Calculations on Cs2BiF6 (P-3m1) with HSE06 hybrid DFT yield an elastic constant C$_{44}$ of 8.32 GPa, an isotropic Poisson ratio (VRH) of 0.308, an aggregate compressional wave velocity V$_{P}$ of 2.394 km s⁻¹, a v$_{t}$ (polycrystal) of 1.262 km s⁻¹ and a θ$_{D}$ from elastic constants of 151.2 K.

With r2SCAN meta-GGA, we obtain for YHfZr7Al3 (Cmmm) a bulk modulus B of 93 GPa.

Calculations on hexagonal CrTb$_{6}$SbTe (P$\bar{6}$, #174) (j: 0.8, double counting: fixed, bands: r2scan, kelvin: 600) with r²SCAN+DMFT at 600 K with J = 0.8 eV and a fixed double counting, paramagnetic (remark: 4f levels left out; 4f moments left out) yield a DMFT gap in the paramagnetic phase of 0.0 eV, a largest long-lived local moment along one axis in paramagnetic DMFT of 2.30 μ_B and a largest DMFT instantaneous local moment m$_{inst}$ along the spin quantisation axis of 3.14 μ_B.

With r2SCAN meta-GGA, we obtain for trigonal Ta$_{10}$Ge$_{6}$C (P$\bar{3}$1m, #162) a mean Bader effective charge Q$_{B}$ of Ta of 0.96 e, a mean Bader effective charge Q$_{B}$ of Ge of -1.27 e and a mean Bader effective charge Q$_{B}$ of C of -1.96 e.

Calculations on orthorhombic BPBr$_{6}$ (Pnma, #62) with r²SCAN+rVV10 yield a n(B 2p) per atom summed over filled states of 2.3, a n(P 3p) per atom summed over filled states of 2.7, a n(Br 4p) per atom summed over filled states of 5.2 and an occupied Br 4p band centre relative to the VBM of -1.93 eV.

With r2SCAN meta-GGA, we obtain for tetragonal Ga$_{2}$ZnAuBa (I$\bar{4}$m2, #119) a n(Ga 4s) per atom summed over filled states of 1.5, a band center ε_4s − E$_{F}$ of occupied Ga states of -6.15 eV, a n(Ga 4p) per atom summed over filled states of 2.8 and a band center ε_4p − E$_{F}$ of occupied Ga states of -2.49 eV.

With r2SCAN meta-GGA, we obtain for cubic AgCo$_{6}$Sc$_{12}$ (Im$\bar{3}$, #204) a DOS(E$_{F}$) of 0.72 per eV per atom.

Calculations on Ca2Sc2O5 (C2/m) with WC (remark: doubtful) yield a hole effective mass (harmonic mean over directions) of 1.418 m₀.

Calculations on monoclinic RhY$_{6}$Se$_{5}$(11$\bar{1}$) (C2/m, #12) with r2SCAN meta-GGA yield a surface energy per unit area of 0.8 J m⁻².

Calculations on tetragonal Pd$_{5}$CrAs (P4/mmm, #123) with r2SCAN meta-GGA yield a distance between the nearest palladium and arsenic atoms of 2.49 angstrom, a distance between the nearest chromium and palladium atoms of 2.79 angstrom and a minimum Pd–Pd interatomic distance of 2.79 angstrom.

With r2SCAN meta-GGA, we obtain for chalcopyrite AlCuS$_{2}$ (I$\bar{4}$2d, #122) a shear modulus of elasticity of 39 GPa and an E-modulus of 101 GPa.

Calculations on tetragonal Zr$_{4}$NS (I4$_{1}$md, #109) with r2SCAN meta-GGA yield a PDOS(E$_{F}$) of zirconium 4d orbitals per eV per atom of Zr of 0.68, a PDOS(E$_{F}$) of nitrogen 2p orbitals per eV per atom of N of 0.083 and a PDOS(E$_{F}$) of sulfur 3p orbitals per eV per atom of S of 0.078.

With r²SCAN+rVV10, we obtain for Ba2CaGa2As4 (C2/m) (at 300 K) a median group velocity of heat-carrying phonons along the direction of highest thermal conductivity of 1.4 km s⁻¹ and a median lifetime of heat-carrying phonons along the direction of highest thermal conductivity of 8.0 ps.

Calculations on ZnP2N4 (R-3) with r2SCAN meta-GGA yield a zinc phonon band centre of 199 1/cm, a phosphorus phonon band centre of 582 1/cm and a nitrogen phonon band centre of 668 1/cm.

With TASK, we obtain for orthorhombic Pb$_{2}$Sr$_{2}$SiGe (Imma, #74) an electronic density of states near the Fermi level (within about 0.4 eV) of 0.489 states/eV per atom.

With r²SCAN + SOC, we obtain for Ca2MgBiN (P4/mmm) (remark: The undoped crystal's own electrons and holes change the coefficient by 10 μV/K or more up to 10²⁰ per cm³ at 300 K, up to 10²⁰ at 600 K and up to 10²⁰ at 900 K, and the second set's often at heavier doping and lower temperature too. Those values hang on the overlap, and on giving electrons and holes the same relaxation time. r2SCAN can close a real gap. HSE06 gives these bands no gap) an intrinsic σ/τ along the a axis at 300 K of 5.3 ×10¹⁸ per Ω m s, an intrinsic σ/τ along the a axis at 600 K of 6.6 ×10¹⁸ per Ω m s, an intrinsic σ/τ along the a axis at 900 K of 8.3 ×10¹⁸ per Ω m s, an intrinsic electrical conductivity in the c direction divided by the relaxation time at 300 K of 7.8 ×10¹⁸ per Ω m s, an intrinsic electrical conductivity in the c direction divided by the relaxation time at 600 K of 11 ×10¹⁸ per Ω m s and an intrinsic electrical conductivity in the c direction divided by the relaxation time at 900 K of 14 ×10¹⁸ per Ω m s.

With r2SCAN meta-GGA, we obtain for orthorhombic DySeO$_{3}$Cl (Pnma, #62) an average on-site harmonic force constant for dysprosium of 219 N/m, an average on-site harmonic force constant for selenium of 548 N/m, an average on-site harmonic force constant for chlorine of 55 N/m and an average on-site harmonic force constant for oxygen of 240 N/m.

Calculations on Zr4SiGe (I422) with DFT (PBEsol) yield an electronic density of states near the Fermi level (within about 0.4 eV) of 0.575 states/eV per atom, a highest zone-center phonon frequency of the computed cell of 325.1 1/cm and a mixing enthalpy with respect to I4/mcm Zr$_{2}$Si and I4/mcm Zr$_{2}$Ge of 2.696 meV atom⁻¹.

Calculations on a chemically disordered alloy of Cu$_{2}$Cd$_{0.75}$Zn$_{0.25}$GeSe$_{4}$ (I$\bar{4}$2m, #121) with r2SCAN meta-GGA yield a mean separation between nearest-neighbor cadmium and selenium atoms of 2.66 angstrom and a mean separation between nearest-neighbor zinc and selenium atoms of 2.49 angstrom.

Calculations on a neutral Cu interstitial in BaNb2O6 (C2/m) (27-atom cell) with AK13 yield a net spin magnetisation per cell of 1 μ_B and a maximum local spin moment of 0.561 μ_B.

With r2SCAN meta-GGA, we obtain for monoclinic NbLuYb$_{2}$O$_{6}$ (P2$_{1}$/c, #14) a magnetization M of 0.0 μB per atom.

Calculations on tetragonal Ga$_{3}$AgPd$_{4}$La$_{2}$ (P$\bar{4}$m2, #115) with r2SCAN meta-GGA yield an EFG V$_{zz}$ (La) of -4.26 ×10²¹ V/m², a La-site field-gradient asymmetry parameter of 0.55, a magnitude of C$_{Q}$(La) of 21.2 MHz, a highest nuclear quadrupole resonance frequency of lanthanum of 4.41 MHz, an EFG V$_{zz}$ (Ag) of 2.62 ×10²¹ V/m² and an Ag-site field-gradient asymmetry parameter of 0.00.

Calculations on hexagonal InMn$_{3}$Sb$_{5}$ (P6/mmm, #191) with r2SCAN meta-GGA yield a DOS(E$_{F}$) of 0.47 per eV per atom.

With r2SCAN meta-GGA, we obtain for AcScO3 (Imma) a formation enthalpy of -3.8 eV per atom.

With r2SCAN meta-GGA, we obtain for trigonal Cu$_{2}$Cd$_{2}$Ca$_{3}$As$_{4}$ (P$\bar{3}$m1, #164) (-0.75% (11$\bar{2}$0) biaxial strain) a frequency of the lowest Γ-point optical mode (negative values denote imaginary frequencies) of 49.56 1/cm.

With r²SCAN + SOC, we obtain for electrons in TbAgSe2 (I41md) (remark: The undoped crystal's own electrons and holes change the coefficient by 10 μV/K or more up to 10¹⁸ per cm³ at 900 K, and the second set's often at heavier doping and lower temperature too. Those values hang on the gap, and on giving electrons and holes the same relaxation time. r2SCAN usually makes a gap too narrow. In the DFT code and without spin-orbit coupling, HSE06 gives these bands a gap of 1.43 eV) a (PF/τ)_max (300 K) of 9.9 ×10¹⁰ W/(m K² s), a (PF/τ)_max (600 K) of 31 ×10¹⁰ W/(m K² s) and a (PF/τ)_max (900 K) of 56 ×10¹⁰ W/(m K² s).

Calculations on triclinic Pb$_{2}$CaO$_{5}$ (P$\bar{1}$, #2) with r2SCAN meta-GGA yield a strong-absorption onset (α = 10 μm⁻¹) of 2.097 eV, an optical reflectivity at a wavelength of 589 nm of 19.94 %, a n(589 nm) of 2.509, a k at 589 nm of 0.473, a n(193 nm) of 1.802 and a k at 193 nm of 0.678.

Calculations on C on O's site next to W on In's site in bixbyite In2O3 (Ia-3) with HSE06 hybrid DFT (remark: a level of C_O–W_In may be missing) yield a spin magnetic moment in the +3 charge state of 0 μ_B and a spin magnetic moment in the +1 charge state of 0 μ_B.

With DFT (PBEsol), we obtain for Ca2Cu6P5 (I4/mmm) an electronic density of states near the Fermi level (within about 0.4 eV) of 0.205 states/eV per atom.

Calculations on hexagonal Al$_{3}$Au$_{2}$PdHf$_{3}$ (P$\bar{6}$2m, #189) with r2SCAN meta-GGA yield a ħω_p of 2.96 eV, a root mean square (RMS) electron velocity on the Fermi surface of 4.66 ×10⁵ m/s, a product of resistivity and mean free path of 27.4 ×10⁻¹⁶ Ω m², a minimum plasma frequency of 2.54 eV, a maximum Drude plasma frequency of 3.65 eV and a best-axis ρλ of 19.3 ×10⁻¹⁶ Ω m².

With r2SCAN meta-GGA, we obtain for chalcopyrite AlGaAs$_{2}$ a hole effective mass m$_{h}$* in the (001) plane of 0.45 m₀ and a hole effective mass along c of 0.45 m₀.

Calculations on 1L-GaSe/1L-Sb$_{2}$Te$_{3}$ with HSE06 with r²SCAN's spin-orbit shift yield a computed bandgap of Sb$_{2}$Te$_{3}$ of 0.718 eV and a computed bandgap of GaSe of 2.983 eV.